According to r2SCAN+SOC, Fe1 Ru1 Ta1 Zr1 (No. 99) has an orbital moment of Fe for a-axis magnetisation of 0.035 Bohr magnetons and an orbital moment of Ru for a-axis magnetisation of 0.007 Bohr magnetons.
According to r²SCAN, Gd1 Zn3 (No. 63) has a magnetization M of 1.9 Bohr magnetons per atom.
At the r²SCAN level, Er1 Mn1 Si1 (No. 62) shows a net moment of the non-4f electrons of 0.00 μB per formula unit.
At the HSE level, Li3MnSiO4(CO3) (P21/m) shows a computed band-gap energy of 3.5 eV.
At the r2SCAN+SOC level, Br1 Rh1 S1 (No. 12) shows a r²SCAN bandgap including SOC of 0.90 eV.
At the HSE06+SOC level, holes in Ba1 Mg2 Pb2 (No. 129) shows a S at carrier concentration 1e+21 cm⁻³ and T = 300 K of -45 uV/K.
According to HSE, MgCd15O16 (Im-3m) has a computed band-gap energy of 1.0 eV.
According to HSE, a Ge atom occupying a P lattice site in Ba3 P3 Sn1 (No. 14) (at (0.34, 0.03, 0.08) on a 4e lattice site) has a (+1/0) defect level above the top of the valence band of 0.11 eV, a (+1/0) defect level below the bottom of the conduction band of 1.27 eV, a (0/-1) defect level above the top of the valence band of 0.48 eV and a (0/-1) defect level below the bottom of the conduction band of 0.89 eV.